DFT results

Rb3TiF8 (Cmcm) / r2SCAN / magnetic moment per formula unit: 1.00 μB
TbMg₉ (R3̄m) / PBE (remark: 4f moments left out) / magnetic moment per formula unit: 0.00 μB
Ba₁₇Ti₁₄O₄₄(O₂) (Immm) / r2SCAN+U+rVV10 / magnetic moment per formula unit: 0.00 μB
YRh2GaB (Cmcm) / r2SCAN / magnetic moment per formula unit: 0.00 μB
Cd₂ZnBeTe₄ (I4̄) / r2SCAN / magnetic moment per formula unit: 0.00 μB
ilmenite iron(II) titanate / r2SCAN+rVV10 / magnetic moment per formula unit: 4.0 μB
K2Ag4Co2O5 (P21/c) / r2SCAN / magnetic moment per formula unit: 0.00 μB
CuRuO₄ (I4₁/a) / r2SCAN+U+rVV10 / magnetic moment per formula unit: 0.00 μB
Zn₃WO₆ (C2/c) / r2SCAN / magnetic moment per formula unit: 0.00 μB
Ti4NbCo5 (P4/mmm) / LDA / magnetic moment per formula unit: 0.05 μB
hexagonal Mn₃Ge (P6₃/mmc) / LDA (VWN) / magnetic moment per formula unit: 6.77 μB
ThZn₂Al₂ (I4/mmm) / r2SCAN / magnetic moment per formula unit: 0.00 μB
MnCoTe₂ (P4̄m2) / rVV10 (remark: doubtful; other calculations of this phase find no net moment) / magnetic moment per formula unit: 2.20 μB
HfVTi₂O₈ (Pmm2) / r2SCAN (remark: another spin order may be lower) / magnetic moment per formula unit: 1.00 μB
CaBiTaO5 (P1) / HSE06 / magnetic moment per formula unit: 0.00 μB
ScHf₃N₄ (Pm3̄m) / r2SCAN / magnetic moment per formula unit: 0.00 μB
WTcCo₂B₂ (Pmc2₁) / r2SCAN / magnetic moment per formula unit: 0.00 μB
K₂IrH₇ (Imm2) / r2SCAN / magnetic moment per formula unit: 0.00 μB
NbNi15Cu4 (P4/mmm) / r2SCAN / magnetic moment per formula unit: 6.36 μB
Cs₂NiF₆ (cesium hexafluoronickelate(IV)) (Fm3̄m) / r2SCAN+U / magnetic moment per formula unit: 0.00 μB
Li2TlBi (Fm-3m) / r2SCAN+rVV10 / magnetic moment per formula unit: 0.00 μB
VSn₃S₆Se₂ (C2) / PBEsol (remark: another spin order may be lower) / magnetic moment per formula unit: 0.97 μB
NbMnZn (P6̄2m) / r2SCAN / magnetic moment per formula unit: 2.12 μB
YMn₆SnSi₃Ge₂ (P6̄m2) / PBEsol (remark: another spin order may be lower) / magnetic moment per formula unit: 11.13 μB
AgAl₃As₂Te₂ (P4̄m2) / r2SCAN / magnetic moment per formula unit: 0.00 μB
C-type praseodymium(III) oxide / r2SCAN (remark: 4f moments left out) / magnetic moment per formula unit: 0.00 μB
CaHf₂TiRu₄ (R3̄m) / r2SCAN / magnetic moment per formula unit: 0.00 μB
CdI2-type hafnium diselenide / r2SCAN / magnetic moment per formula unit: 0.00 μB
Zn₂InN (Pmm2) / r2SCAN / magnetic moment per formula unit: 0.00 μB
RbCd₄P₃ (P4/mmm) / r2SCAN+rVV10 / magnetic moment per formula unit: 0.00 μB
MnFeSi₈ (Cmmm) / r2SCAN (remark: another spin order may be lower) / magnetic moment per formula unit: 1.62 μB
MnPtO4 (I41md) / r2SCAN / magnetic moment per formula unit: 0.00 μB